Computed values

Pt2ScCa2 (space group C2/c, #15) by DFT-r2SCAN => Vzz at the Ca nucleus -2.24 ×10²¹ V/m², asymmetry parameter η of the Ca EFG tensor 0.75, magnitude of e²qQ/h at the Ca site 2.21 MHz, max. NQR freq. (Ca) 0.445 MHz, Vzz at the Sc nucleus -5.04 ×10²¹ V/m², asymmetry parameter η of the Sc EFG tensor 0.79
orthorhombic Cu6La by DFT-r2SCAN => Vzz at the La nucleus 1.40 ×10²¹ V/m², asymmetry parameter η of the La EFG tensor 0.01, magnitude of e²qQ/h at the La site 6.96 MHz, max. NQR freq. (La) 1.49 MHz
Mn2Pd8Pt (space group C2/m) by DFT-r2SCAN => Vzz at the Mn nucleus -0.98 ×10²¹ V/m², asymmetry parameter η of the Mn EFG tensor 0.47, magnitude of e²qQ/h at the Mn site 7.86 MHz, max. NQR freq. (Mn) 2.27 MHz
Pt3Rh3Mn2 (space group Pmmm, #47) by DFT-r2SCAN => Vzz at the Mn nucleus -0.70 ×10²¹ V/m², asymmetry parameter η of the Mn EFG tensor 0.01, magnitude of e²qQ/h at the Mn site 5.55 MHz, max. NQR freq. (Mn) 1.66 MHz